DFT results

Cu2HgSnTe4 (space group C2) / PBEsol / energy relative to the I-42m ordering: 3.120 meV/atom
ordered Cd0.25Hg0.75S (space group Amm2) / PET-OMAD-S (machine-learned potential) / energy relative to the I-42m ordering: -0.403 meV/atom